Calculated properties

| formula | symmetry | method | mean atomic volume [Å³ per atom] |
|---|---|---|---|
| Hg₄MgZnSe₄Te₂ | C222 | DFT (PBEsol) | 28.9 |
| TiMo₂Sb₃Te₄ | Fmm2 | r2SCAN+rVV10 | 22.7 |
| MgLaSn | I4/mmm | DFT (PBEsol) | 27.9 |
| MoIr₂ | Cmcm | r2SCAN+rVV10 | 14.4 |
| SbTeSe | C2/m | r2SCAN+rVV10 | 30.7 |
| VCr2C | Cmcm | r2SCAN meta-GGA | 9.9 |
| YIr₂Ga₂ | I4/mmm | r2SCAN meta-GGA | 18.1 |
| Pb₂ZnNpO₈ | Cmmm | r2SCAN meta-GGA | 13.5 |